{"compound": "ScAlSe3", "space_group": "No. 6", "method": "r2SCAN, of the electrons alone, at long wavelengths", "birefringence δ": 0.365, "real part of the refractive index": 2.494}
{"compound": "BaAu2GeS4", "space_group": "No. 23", "method": "r2SCAN, of the electrons alone, at long wavelengths", "birefringence δ": 0.250, "real part of the refractive index": 2.502}
{"compound": "K2BaBr4", "space_group": "No. 122", "method": "r2SCAN, of the electrons alone, at long wavelengths", "birefringence δ": 0.011, "real part of the refractive index": 1.729}
{"compound": "Tl4PbTe3", "space_group": "No. 140", "method": "r2SCAN, of the electrons alone", "birefringence δ": 0.039, "real part of the refractive index": 4.374}